{"compound": "Ca3Al2Sb4", "space_group": "C2/c", "method": "r2SCAN+rVV10", "elastic modulus c44 [GPa]": 20.4, "elastic modulus c55 [GPa]": 24.2, "elastic modulus c66 [GPa]": 26.6, "elastic modulus c15 [GPa]": -4.8, "elastic modulus c25 [GPa]": 1.7, "elastic modulus c35 [GPa]": -7.4}
{"compound": "orthorhombic copper cadmium germanium selenide", "method": "DFT-r2SCAN", "elastic modulus c11 [GPa]": 99.1, "elastic modulus c12 [GPa]": 50.2, "elastic modulus c13 [GPa]": 40.2, "elastic modulus c22 [GPa]": 94.7, "elastic modulus c23 [GPa]": 37.9, "elastic modulus c33 [GPa]": 119}
{"compound": "NaCaBe2B2O6F", "space_group": "Cc, monoclinic", "method": "DFT-r2SCAN", "elastic modulus c46 [GPa]": 2.9}
{"compound": "Ga2PdCa", "space_group": "Cmcm, orthorhombic", "method": "DFT-r2SCAN", "elastic modulus c11 [GPa]": 146, "elastic modulus c12 [GPa]": 57.6, "elastic modulus c13 [GPa]": 76.8, "elastic modulus c22 [GPa]": 88.4, "elastic modulus c23 [GPa]": 32.0, "elastic modulus c33 [GPa]": 97.2}
{"compound": "RuMo4", "space_group": "C2/m, monoclinic", "method": "DFT-r2SCAN", "elastic modulus c11 [GPa]": 421, "elastic modulus c12 [GPa]": 217, "elastic modulus c13 [GPa]": 200, "elastic modulus c22 [GPa]": 408, "elastic modulus c23 [GPa]": 180, "elastic modulus c33 [GPa]": 460}
{"compound": "Ba3Nb2O7", "space_group": "I4/mmm", "method": "DFT-r2SCAN", "elastic modulus c11 [GPa]": 281, "elastic modulus c12 [GPa]": 81.7, "elastic modulus c13 [GPa]": 81.1, "elastic modulus c33 [GPa]": 232, "elastic modulus c44 [GPa]": 52.0, "elastic modulus c66 [GPa]": 72.2}
{"compound": "Hf4N5", "space_group": "I4/m, tetragonal", "method": "DFT-r2SCAN", "elastic modulus c11 [GPa]": 415, "elastic modulus c12 [GPa]": 67.2, "elastic modulus c13 [GPa]": 160, "elastic modulus c33 [GPa]": 476, "elastic modulus c44 [GPa]": 144, "elastic modulus c66 [GPa]": 163}
{"compound": "Ga3PtMg3Ge2", "space_group": "P-62m, hexagonal", "method": "DFT-r2SCAN", "elastic modulus c11 [GPa]": 139, "elastic modulus c12 [GPa]": 56.5, "elastic modulus c13 [GPa]": 55.7, "elastic modulus c33 [GPa]": 142, "elastic modulus c44 [GPa]": 37.7}
{"compound": "K3GeTe3", "space_group": "C2/c, monoclinic", "method": "r2SCAN+rVV10", "elastic modulus c44 [GPa]": 6.3, "elastic modulus c55 [GPa]": 12.7, "elastic modulus c66 [GPa]": 13.0, "elastic modulus c15 [GPa]": -2.7, "elastic modulus c25 [GPa]": 2.7, "elastic modulus c35 [GPa]": -1.5}
{"compound": "Sc4GeSbSe2", "space_group": "P2/m, monoclinic", "method": "DFT-r2SCAN", "elastic modulus c44 [GPa]": 63.2, "elastic modulus c55 [GPa]": 61.0, "elastic modulus c66 [GPa]": 48.5, "elastic modulus c15 [GPa]": -11.5, "elastic modulus c25 [GPa]": 13.6, "elastic modulus c35 [GPa]": 0.4}
{"compound": "Mg3WIr4", "space_group": "P4/mmm", "method": "DFT-r2SCAN", "elastic modulus c11 [GPa]": 371, "elastic modulus c12 [GPa]": 97.7, "elastic modulus c13 [GPa]": 145, "elastic modulus c33 [GPa]": 274, "elastic modulus c44 [GPa]": 130, "elastic modulus c66 [GPa]": 85.0}
{"compound": "Ir3Rh3Mg2B4", "space_group": "Pm, monoclinic", "method": "DFT-r2SCAN", "elastic modulus c11 [GPa]": 294, "elastic modulus c12 [GPa]": 110, "elastic modulus c13 [GPa]": 169, "elastic modulus c22 [GPa]": 519, "elastic modulus c23 [GPa]": 136}
{"compound": "Sn2CuY2", "space_group": "C2/m, monoclinic", "method": "DFT-r2SCAN", "elastic modulus c46 [GPa]": -1.1}
{"compound": "Y6C2S", "space_group": "C2/m, monoclinic", "method": "DFT-r2SCAN", "elastic modulus c46 [GPa]": 17.5}
{"compound": "Ca4Pt2Zn3", "space_group": "C2/m", "method": "DFT-r2SCAN", "elastic modulus c11 [GPa]": 70.8, "elastic modulus c12 [GPa]": 38.8, "elastic modulus c13 [GPa]": 26.6, "elastic modulus c22 [GPa]": 88.4, "elastic modulus c23 [GPa]": 35.2, "elastic modulus c33 [GPa]": 64.1}
{"compound": "Ni4Y2Ge3P", "space_group": "P4mm, tetragonal", "method": "DFT-r2SCAN", "elastic modulus c11 [GPa]": 230, "elastic modulus c12 [GPa]": 65.5, "elastic modulus c13 [GPa]": 102, "elastic modulus c33 [GPa]": 213, "elastic modulus c44 [GPa]": 74.2, "elastic modulus c66 [GPa]": 47.8}